Simulation summary

Crystal	Symmetry	Case	Theory	Remark	Result
bismuth oxytelluride	I4/mmm, No. 139	-	MN12-SX	-	theoretical energy gap 0.54 eV
GaIn₃B₂P₆	P3m1, No. 156	on the lattice of In3GaB2As6	PET-OMat-S+D3(BJ) (machine-learned potential)	without LO-TO splitting	top zone-centre optical mode 683 cm^-1
AgPd₁₂Y₃	P4/mmm, No. 123	-	r2SCAN	-	average QTAIM atomic volume of Y 13.1 Å³; average QTAIM atomic volume of Pd 17.8 Å³; average QTAIM atomic volume of Ag 15.4 Å³
SnAgZr₂	P4/mmm, No. 123	-	r2SCAN	-	imaginary part of the interband dielectric function at 0.5 eV 64; imaginary part of the interband dielectric function at 0.75 eV 33; imaginary part of the interband dielectric function at 1 eV 26; imaginary part of the interband dielectric function at 1.25 eV 19; imaginary part of the interband dielectric function at 1.5 eV 17; imaginary part of the interband dielectric function at 2 eV 12
GaZnCa	C2/m, No. 12	-	r2SCAN	-	mean atomic volume 20.7 Å^3/atom
La₂SiP	Cmcm, No. 63	-	r²SCAN+rVV10	-	unscreened Drude plasma energy 2.30 eV; lowest of the three principal unscreened plasma energies 1.60 eV; lowest plasmon excitation energy 12.66 eV; solar energy absorption of an opaque layer 60 %; luminous transmittance of a 10 nm thick film 39 %; hyperbolic spectral bandwidth Δ(ħω) 0.00 eV
SrRhP₂O₈	C2/m, No. 12	-	r2SCAN	-	bulk modulus 79 GPa
SnFeBe₄	F4̄3m, No. 216	-	PBEsol	-	theoretical lowest direct band-gap energy E_dir 0.352 eV
Pt₃ScY₂Si₄	P4̄m2, No. 115	-	r2SCAN	metallic, and in good metals electrons carry most of the heat	B/G 2.70; longitudinal wave speed c_L 4.98 km/s; transverse acoustic velocity 2.48 km/s; Debye-averaged speed of sound 2.78 km/s; Debye temperature (Θ_D) 316 K; lower limit of lattice thermal conductivity 0.80 W/m-K
Mo₀.₅W₀.₅S₂/ZrSeS vdW heterojunction	-	-	r²SCAN+rVV10 with HSE06 band edges	-	band offset CBM(Mo₀.₅W₀.₅S₂) − CBM(ZrSeS) 0.828 eV
Nb₅Ta₃Sc	Imm2, No. 44	-	HSE06	-	average DOS within approximately ±0.4 eV of the Fermi level 1.069 states/eV per atom; mixing energy relative to ScNb₈ and ScTa₈ in the I4/mmm structure 1.826 meV atom⁻¹
Ga₄Sr₃O₉	P1̄, No. 2	Li(Sr) center, site 2i at 0.06 0.05 0.19	DD-RSH-CAM	-	photoluminescence linewidth at 300 K for recombination of a conduction-band electron with the defect in charge state 0 0.71 eV
PtCrTiO6	P42nm	-	r2SCAN	-	bare plasma frequency ω_pl 0.22 eV; Fermi velocity v_F (rms) 1.13 ×10⁵ m/s; smallest intraband plasma frequency 0.16 eV; maximum Drude plasma frequency 0.24 eV; degree of transport spin polarisation 100 %
Pd₃Zr₂Te₁₀	P1̄, No. 2	neutral Pd(Te) center (site 1 of 5), 30-atom cell, from the pure elements	HSE06	doubtful: it includes the strain energy of another functional's geometry	E_form 0.30 eV
CrMnSb₂O₈	Cmmm, No. 65	-	r²SCAN+U	-	elastic modulus c44 91.5 GPa; elastic modulus c55 85.0 GPa; elastic modulus c66 39.0 GPa
non-crystalline Si₀.₇₇Zr₀.₁₅B₀.₀₈O₀.₆₉₂N₀.₈₄₅	-	-	r²SCAN+rVV10	a learned potential made the glass	longitudinal wave velocity 7.49 km/s; v_T 4.18 km/s